Calculated properties

NbTcOsAl in F-43m, no. 216 by r2SCAN -> ρ 11.34 g/cm³, E_compound − E_competing phases 17 meV/atom, atomisation energy per atom 6.60 eV/atom, total DOS at the Fermi energy 0.75 per eV per atom
Mg5NpN5 in C2/m by r2SCAN -> hull distance 44 meV/atom, atomisation energy per atom 4.42 eV/atom, ρ 5.36 g/cm³, ΔEf with SOC -1.096 eV/atom
PbCdBr2I2 in C2/m, no. 12, neutral vacant lead site, 36 atoms per supercell by rVV10 (remark: doubtful: the moment doesn't fit the electron count, so bands are partly filled on this k-mesh) -> total spin moment ms of the cell 0.881 μ_B, maximum spin magnetic moment on a single atom 0.089 μ_B
YSc3Sb4 in Cmmm, no. 65 by r2SCAN+rVV10 -> G 41.3 GPa, elastic modulus 104 GPa, Poisson's ratio 0.25, ρ 5.62 g/cm³, B 70.3 GPa, elastic anisotropy index Aᵁ 1.1
Ti2NH in P3m1, no. 156 by r2SCAN -> plasma energy 3.52 eV, Fermi velocity vF (rms) 4.29 ×10⁵ m/s, ρλ 18.6 ×10⁻¹⁶ Ω m², minimum plasma frequency 3.39 eV, max. plasma freq. 3.75 eV, ρλ product along the best axis 16.8 ×10⁻¹⁶ Ω m²
RhTi3Se6 in R-3, no. 148 by r2SCAN -> plasma energy 2.42 eV, Fermi velocity vF (rms) 2.68 ×10⁵ m/s, ρλ 24.2 ×10⁻¹⁶ Ω m², minimum plasma frequency 2.31 eV, max. plasma freq. 2.47 eV, ρλ product along the best axis 23.1 ×10⁻¹⁶ Ω m²
Y5OSe4 in I4/m by MACE-MPA-0 (machine-learned potential) -> C44 24.16 GPa, ν_VRH 0.277, isotropic aggregate VP 4.573 km s⁻¹, isotropic aggregate VS 2.541 km s⁻¹, ΘD (elastic) 299.8 K
Sr2CuAu4Zn3 in P-4m2, no. 115 by r2SCAN -> interband imaginary permittivity ε″ at 3 eV 5.3, interband imaginary permittivity ε″ at 5 eV 4.3
Y3Ag4SnS8 in R-3m, no. 166 by r2SCAN -> σ_abs/V for a small spherical nanoparticle in water at λ = 400–700 nm 5.4 μm²/μm³, σ_abs/V for a small spherical nanoparticle in water at λ = 700–1350 nm 2.0 μm²/μm³
Sr3In8Ge3 in Immm by r2SCAN -> 4p-projected electron count per Ge site in the occupied bands 2.7, germanium 4p band centre (filled states only, Fermi level at zero) -2.84 eV
Ir2MnAl in P4/mmm, no. 123 by r2SCAN -> G 113 GPa, elastic modulus 290 GPa, Poisson's ratio 0.29, ρ 14.1 g/cm³, B 231 GPa, elastic anisotropy index Aᵁ 0.80
Fm-3m Co2FeAl(110)/Fd-3m Mg2GeO4(110) interface by r2SCAN+rVV10 -> shortest interfacial contact distance 1.83 angstrom
L12 CrPt3 in Pm-3m, no. 221 by rMGGAC -> electronic DOS in a window of about ±0.2 eV centered on the Fermi energy 1.266 states/eV per atom, Fermi-surface average of vF 3.068 10⁵ m/s, spin polarization near EF 47.49 %, maximum spin magnetic moment on a single atom 3.265 μ_B [measured: ordered moment 2.22 μB (for Cr, 300 K, ordered alloy)]
Ca6HfO8 in Fm-3m, no. 225, at a temperature of 600 K by r2SCAN -> size of cubic forces relative to harmonic forces in per cent for classical thermal motion 22, percentage contribution of four-phonon processes to the scattering of heat-carrying phonons 8, tunnelling contribution as a percentage of thermal conductivity 13
CaY2Zn6 in P6/mmm, no. 191 by r2SCAN -> G 38.1 GPa, elastic modulus 95.3 GPa, Poisson's ratio 0.25, ρ 5.56 g/cm³, B 61.3 GPa, elastic anisotropy index Aᵁ 0.49
Ta2AlB6 in P6/mmm, no. 191 by r2SCAN -> worst-axis ρ0λ 10.7 ×10⁻¹⁶ Ω m²